Simulation summary

Within DFT-PBE, Co2GeSi [P4/mmm] is found to have a unit-cell volume of 47.05 Å³, a number of formula units Z of 1 and a volume per atom of 11.76 Å³. rock salt yttrium monoselenide [Fm-3m] was studied in SCAN, where its conventional cell volume (8 atoms) equals 190.3 Å³. Within DFT-r2SCAN, Mn3FeNi6 [Pm] is found to have a unit cell volume of 116.5 Å³ and a number of atoms in the cell of 10. Within revTPSS, CrCo2 [P6_3/mmc] is found to have a unit cell volume of 62.16 Å³, a number of formula units Z of 2 and a volume per atom of 10.36 Å³.